Simulation summary

Ni2Au2CdGe (space group P-6m2, #187) by DFT-PBE → conventional cell volume (6 atoms) 93.74 Å³
SrCa3N2F2 (space group R-3m, #166) by DFT-HSE06 → cell volume (hexagonal axes) 790.6 Å³, number of formula units Z 6, volume per atom 16.47 Å³
Pd10ZnHg (space group C2/m, #12) by DFT-r2SCAN → unit-cell volume (24 atoms) 364.3 Å³
Cd2Zn4Se3Te3 (space group P3m1, #156) by DFT-r2SCAN → unit cell volume 331.7 Å³, number of atoms in the cell 12
InSb (space group P63/mmc) by SevenNet-l3i5 (machine-learned potential) → volume of the conventional unit cell (Z = 2) 118.3 Å³
AlNbO4 (space group F-43m) by BEEF-vdW → unit cell volume 578.2 Å³, number of atoms in the cell 24
rhombohedral perovskite RbGeI3 by DFT-PBEsol → volume of the unit cell (hexagonal axes, Z = 3) 590.3 Å³
KBa2Bi3O9 (space group P-3m1) by DFT-PBEsol → unit cell volume 238.8 Å³, number of atoms in the cell 15
NiAsO3 (space group P-31m, #162) by r2SCAN+U+rVV10 → unit cell volume 124.1 Å³, number of formula units Z 2
RbLiWO4 (space group I-4, #82) by DFT-r2SCAN → unit cell volume (Z = 2) 261.1 Å³
Ca2Ag3Al (space group P63/mmc, #194) by DFT-r2SCAN → volume of the unit cell 257.9 Å³, number of atoms in the cell 12
Pd3Zn2 (space group P4/mmm) by DFT-r2SCAN → cell volume 141.3 Å³, number of formula units Z 2
ZnGa2SnN4 (space group Pmm2, #25) by optPBE-vdW → conventional cell volume (8 atoms) 104.0 Å³
beta-Sn3N4 by PBE+D3(BJ) → volume of the conventional unit cell 240.9 Å³, number of formula units Z 2
AgP3O8 (space group C2/m) by MACE-MPA-0 (machine-learned potential) → conventional cell volume 319.0 Å³, number of atoms in the cell 24, volume per atom 13.29 Å³
TlCaZrF7 (space group Cmcm) by DFT-r2SCAN → cell volume 654.0 Å³, number of formula units Z 4, volume per atom 16.35 Å³
In2AlNSb2 (space group I-4m2, #119) by PET-OMAD-S (machine-learned potential) → cell volume (Z = 2) 302.8 Å³
Rb4In4As3P (space group P1, #1) by DFT-HSE06 → unit cell volume (12 atoms) 394.8 Å³, volume per atom 32.90 Å³
K2Na2B3N3 (space group P321, #150) by DFT-r2SCAN → conventional cell volume 296.1 Å³, number of formula units Z 1, volume per atom 29.61 Å³
CoGe4 (space group P3121, #152) by DFT-r2SCAN → unit cell volume 242.4 Å³, number of atoms in the cell 15
CeRuAsO (space group P4/nmm, #129) by MS1 → volume of the unit cell (Z = 2) 134.3 Å³
V6Mo3Al2Zn (space group Immm) by DFT-HSE06 → cell volume V 333.7 Å³, number of formula units Z 2
1T-TaTe2 (space group P-3m1, #164) by r2SCAN+rVV10 → unit cell volume (Z = 1) 82.75 Å³
orthorhombic HoFeO3 by DFT (LDA) → cell volume (20 atoms) 193.6 Å³
Pm3S4 (space group I-42d, #122) by r2SCAN+rVV10 → cell volume V (Z = 4) 616.6 Å³
LaTaP2 (space group R-3m, #166) by PET-MAD-S 1.6 (machine-learned potential) → unit cell volume (hexagonal axes, Z = 3) 246.2 Å³
SnGe (space group I-4m2) by PBEsol+SOC → conventional cell volume 90.39 Å³, number of formula units Z 2
Mg5S3SeTe (space group Imm2, #44) by r2SCAN+D3(BJ)+SOC → volume of the conventional unit cell 498.7 Å³, number of formula units Z 2, volume per atom 24.94 Å³
rock-salt SnTe (space group Fm-3m) by DFT-PBEsol → conventional cell volume (Z = 4) 246.1 Å³, volume per atom 30.76 Å³
Bi2AlO5 (space group P21, #4) by r2SCAN+rVV10 → unit cell volume (64 atoms) 830.7 Å³, volume per atom 12.98 Å³
Mg3La4Sc (space group P4/mmm, #123) by DFT-r2SCAN → volume of the conventional unit cell 251.6 Å³, number of formula units Z 1
Nb3Ta (space group Fmmm, #69) by DFT-PBEsol → volume of the conventional unit cell 560.4 Å³, number of atoms in the cell 32